Calculated properties

compound	space group	case	method	remark	average lattice thermal conductivity at 600 K (r2SCAN+U) [W/mK]	lowest directional κL at 600 K (r2SCAN+U, phonon BTE) [W/mK]	ratio of κph along the most conductive direction to that along the least conductive (600 K, Boltzmann equation, r²SCAN+U)
LaCr3O6	C2/m	temperature: 600	Boltzmann equation in r2SCAN+U	without scattering by spins	8.80	5.78	2.03